Calculated properties

## TiTa (space group P4/mmm), (101) surface, 10.3 Å film
HSE03 results
electronic density of states near the Fermi level (within about 0.2 eV): 1.202 states/eV per atom

## ML zirconium diselenide supported on platinum (110)
r²SCAN+rVV10 results
remark: the sheet didn't stay whole
unrelaxed work of adhesion: 1.955 J/m²
sheet-to-surface distance: 2.066 Å
WF of the contact: 5.459 eV
change in E_vac after adding the 2D layer: -0.291 eV